First-principles data

| formula | symmetry | lab value | theory | remark | energy of formation [eV/atom] |
|---|---|---|---|---|---|
| tetragonal Y4ZnAl3 | P4/mmm | - | BLYP | - | -0.46 |
| orthorhombic BaTiO3 | C2221 | BaTiO3 (P4mm): formation enthalpy = -394.8 kcal/mol | MS1 | doubtful: it includes the strain energy of another functional's geometry | -3.28 |